Simulation summary

[PBEsol] Li6S2Se in I4/mmm, No. 139: Θ_D (elastic) = 497.3 K
[r2SCAN + SOC] chromic anhydride in Ama2, No. 40, conduction-band electrons (remark: The electrons are so heavy that they may hop rather than move in bands, which the calculation assumes): thermopower at 900 K for a doping level of 1e+18 cm⁻³ = -876 μV K⁻¹, thermopower at 900 K for a doping level of 1e+19 cm⁻³ = -677 μV K⁻¹, thermopower at 900 K for a doping level of 1e+20 cm⁻³ = -479 μV K⁻¹, thermopower at 900 K for a doping level of 1e+21 cm⁻³ = -279 μV K⁻¹
[r²SCAN] MgIr4B4 in P42/n, No. 86: formation energy per atom = -0.4 eV/atom
[r2SCAN+rVV10] C13H15NO5 in P-1, No. 2: volume per atom = 9 Å³/atom
[MACE-MPA-0 (machine-learned potential)] LiTiRhSn in F-43m, No. 216: minimum optical phonon frequency ω_min at the Γ point (imaginary modes negative) = 189.1 cm-1
[rVV10] CdSbSe3 in R-3: minimum optical phonon frequency ω_min at the Γ point (imaginary modes negative) = 21.24 cm-1
[r2SCAN+U] Tl2AgUBr8 in P2/m, No. 10: m_e* = 25.00 m_e
[r2SCAN+rVV10 and r2SCAN] YAsS3 in Ama2, No. 40 (remark: signs depend on the cell's orientation): piezoelectric tensor component e15 = -0.07 C m⁻², piezoelectric tensor component e24 = 0.15 C m⁻², piezoelectric tensor component e31 = 0.27 C m⁻², piezoelectric tensor component e32 = -0.19 C m⁻², piezoelectric tensor component e33 = -0.13 C m⁻²
[r2SCAN shifted to the HSE06 gap] SrCm2O4 in Cmcm: direct absorption onset at α = 1 μm⁻¹ = 3.80 eV, computed blueshift of the absorption onset from the bandgap = 0.11 eV, direct absorption onset at α = 10 μm⁻¹ = 4.21 eV, direct optical absorption coefficient α at λ = 589 nm = 0.00 per μm, ideal PCE at 0.5 μm absorber thickness (direct transitions only) = 0.3 %
[HSE06 + SOC] K(HF)(H2PO4) in P21/c, No. 14, conduction-band electrons: thermopower at 900 K for a doping level of 1e+18 cm⁻³ = -554 μV K⁻¹, thermopower at 900 K for a doping level of 1e+19 cm⁻³ = -357 μV K⁻¹, thermopower at 900 K for a doping level of 1e+20 cm⁻³ = -172 μV K⁻¹
[r²SCAN] YAu3In in Pmmn, No. 59: avg. Bader charge (Y) = 1.84 e, avg. Bader charge (Au) = -0.79 e, avg. Bader charge (In) = 0.52 e
[r²SCAN] Mg3Si2 in P4/mbm, No. 127: average Bader volume of Mg = 7.2 Å^3, average Bader volume of Si = 36.7 Å^3
[r2SCAN+rVV10] SrLaCu2 in R3m, No. 160: bulk modulus K = 31 GPa
[r2SCAN shifted to the HSE06 gap] Na3LiAg4F8 in C2/m, No. 12: direct absorption onset at α = 1 μm⁻¹ = 3.91 eV, computed blueshift of the absorption onset from the bandgap = 0.69 eV, direct absorption onset at α = 10 μm⁻¹ = 5.60 eV, direct optical absorption coefficient α at λ = 589 nm = 0.00 per μm, ideal PCE at 0.5 μm absorber thickness (direct transitions only) = 0.4 %
[r²SCAN] La4Ag3Sn in I4/mmm, No. 139: magnetic moment = 0.1 μB/atom
[SevenNet-0 (machine-learned potential)] HgMnSeTe in P3m1, No. 156: volume per atom = 31 Å³/atom